Computed values

C₅H₄N₂O₅Pb (space group P2₁/c, monoclinic), (001) facet, top layer H (out of PbH₂O), then H (out of PbH₂O), O (out of CO₂N), H (out of CHON), CON (out of CHON), C₃O, CON (out of CO₂N), H, PbHO (out of PbH₂O), PbHO (out of PbH₂O) and H, from the bulk band edges by HSE06 => surface ionization energy 6.29 eV
ScSiSe₃ (space group R3̄, rhombohedral), (0001) facet by r2SCAN+rVV10 => surface ionization energy 6.46 eV
LaCuTeS (space group P2₁/c, monoclinic), (011) facet, top layer Te, then La, from the bulk band edges by HSE06 => surface ionization energy 4.31 eV
Cs₂NaCrF₆ (space group R3̄m, rhombohedral), (011̄2) facet, top layer Cs, then F, from the bulk band edges by r2SCAN+U => surface ionization energy 4.93 eV
RbSm(CO3)2 (space group C2/c), (001) surface by r2SCAN+rVV10 (remark: 4f levels left out) => surface ionization energy 6.51 eV
ZrSnGe2O7 (space group C2), (100) surface, ending in O over half a plane of O, Ge, half a plane of O and ZrSnO, from the bulk band edges by r2SCAN => surface ionization energy 5.80 eV
C₅H₁₀N₇NaO₂ (space group P1̄, triclinic), (101) facet, top layer H (out of NaH), then O (out of H₂O), 2 H (out of H₂O), N, CN, Na (out of NaH) and N, from the bulk band edges by r2SCAN+rVV10 => surface ionization energy 6.52 eV
Cu₂HfSe₃ (space group C2/m, monoclinic), (201̄) facet by r2SCAN+rVV10 => surface ionization energy 5.14 eV